compound, symmetry, case, method, remark, result
MnFe4, R-3m, "Cu_Mn, 1 of 7 replaced", HISS, -, DOS within ~0.4 eV of EF 0.289 states/eV per atom; electron spin polarization in an energy window around EF -40.26 %; net μ_spin per cell 100.1 μB; largest atomic spin magnetic moment 3.763 μB
Ba9Te2Se, C2/m, -, GGA-PBEsol, -, DOS within ~0.4 eV of EF 1.317 states/eV per atom; polycrystalline shear modulus in the Voigt-Reuss-Hill approximation 5.16 GPa; E_Hill 13.60 GPa; maximum phonon frequency at Γ (simulation cell) 119.7 cm-1; alloy formation enthalpy from the R-3m parent compounds Ba3Se and Ba3Te 3.435 meV per atom; VRH Poisson's ratio 0.318
ordered ZrIn0.5Al0.5, P4/mmm, "neutral V_Zr, supercell size: 32 atoms", HSE, "doubtful: the average over energy may be far from the value at the Fermi level itself, and can even change the other way", DOS within ~0.4 eV of EF 0.492 states/eV per atom
HfNi2Si2, P4/nmm, "Ti substituting for Hf, 1 in 8", MS-PBEl, -, DOS within ~0.4 eV of EF 0.453 states/eV per atom
In8N3As5, I-4m2, "neutral V_N (site 1 of 2), supercell size: 32 atoms", AM05, -, DOS within ~0.4 eV of EF 0.267 states/eV per atom
CoCuAl4, P3m1, "neutral Co vacancy, 24-atom cell", vdW-DF-C09, -, DOS within ~0.4 eV of EF 0.466 states/eV per atom; net μ_spin per cell 0.000 μB; largest atomic spin magnetic moment 0.000 μB
Hf2MoPtSi2, Pmc21, -, r²SCAN, -, DOS within ~0.4 eV of EF 0.620 states/eV per atom
Ba2AgB2O6, C2/m, "Si substituting for B, 1 in 6", r²SCAN, "doubtful: the average over energy may be far from the value at the Fermi level itself, and can even change the other way", DOS within ~0.4 eV of EF 0.116 states/eV per atom
TaAlW2Mo2, I4/mmm, -, HSEsol, -, DOS within ~0.4 eV of EF 0.709 states/eV per atom
Hf5TiN5, C2/m, "neutral V_N (site 3 of 3), supercell size: 33 atoms", r²SCAN, -, DOS within ~0.4 eV of EF 0.409 states/eV per atom
ScCo3B2, P6/mmm, -, HSE03, doubtful: it relaxed to a cell whose proportions differ from the given one's by over 8%, DOS within ~0.4 eV of EF 0.274 states/eV per atom
hexagonal WC, P-6m2, "In_W, 1 of 18 replaced", vdW-DF-cx, -, DOS within ~0.4 eV of EF 0.239 states/eV per atom
Y7LuC3N, R3m, P = 4.5 GPa, BEEF-vdW, -, DOS within ~0.4 eV of EF 0.761 states/eV per atom
AgCu7, Cmmm, "neutral Cu vacancy (site 3 of 3), 32-atom cell", HSE12, -, DOS within ~0.4 eV of EF 0.214 states/eV per atom
Nb2CSe2, C2/m, -, DFT-LDA, -, DOS within ~0.4 eV of EF 0.251 states/eV per atom
La2Pd4Sn3Ge, C222, -, HSE, -, DOS within ~0.4 eV of EF 0.451 states/eV per atom
Nb2MoWSe8, Pm, -, HSE06+D3(BJ), -, DOS within ~0.4 eV of EF 0.301 states/eV per atom
Ti4Ru3Cu, Pmmm, "Ta_Ti (next to 4 Cu and 4 Ru), 1 of 16 replaced", GGA-PBEsol, -, DOS within ~0.4 eV of EF 0.585 states/eV per atom
Hf2TiS2Se4, P-3m1, -, r²SCAN+D3(BJ), "doubtful: the average over energy may be far from the value at the Fermi level itself, and can even change the other way", DOS within ~0.4 eV of EF 0.212 states/eV per atom
V2B, I4/mcm, -, r²SCAN, -, DOS within ~0.4 eV of EF 0.557 states/eV per atom; maximum phonon frequency at Γ (simulation cell) 633.4 cm-1
MoNi3, P63/mmc, "W_Mo, 1 of 6 replaced", GGA-PBEsol, -, DOS within ~0.4 eV of EF 1.047 states/eV per atom
PtAuBi2, R-3m, -, TPSS, -, DOS within ~0.4 eV of EF 0.419 states/eV per atom
Sr2IrCd, Cm, -, HISS, -, DOS within ~0.4 eV of EF 0.525 states/eV per atom
C8H8O2Te2, P-1, +1% biaxial strain in the (001) plane, rVV10, -, DOS within ~0.4 eV of EF 0.096 states/eV per atom; elastic strain energy 0.165 meV per atom; avg. in-plane stress (+ = tension) 0.280 GPa
BaAuSn3, I4mm, "Cd_Au, 1 of 5 replaced", HSE, -, DOS within ~0.4 eV of EF 0.267 states/eV per atom
La2Cu2O5, Pbam, "Hf_Cu, 1 of 8 replaced", r²SCAN+SOC, -, DOS within ~0.4 eV of EF 0.204 states/eV per atom
YCuIn, P-62m, -, r²SCAN+D3(BJ), -, DOS within ~0.4 eV of EF 0.463 states/eV per atom
Nb3TaC3, Cmcm, -, r²SCAN+SOC, -, DOS within ~0.4 eV of EF 0.432 states/eV per atom
Mo3B2, P4/mbm, -, DFT-LDA, -, DOS within ~0.4 eV of EF 0.531 states/eV per atom
Sc6Se2TeS3, C2, -, r²SCAN, -, DOS within ~0.4 eV of EF 0.444 states/eV per atom; alloy formation enthalpy from the Immm parent compounds Sc3SeS2 and Sc3SeTe2 9.574 meV per atom
Sc3As2Te, P63/mmc, "Br substituting for Te, 1 in 8", GGA-PBEsol, -, DOS within ~0.4 eV of EF 0.306 states/eV per atom
Ni6GaAl5, Cmmm, -, HSE, -, DOS within ~0.4 eV of EF 0.309 states/eV per atom